{"compound": "La4PbBi", "space_group": "I4mm, #107", "method": "r2SCAN", "net moment [μB/formula unit]": 2.78}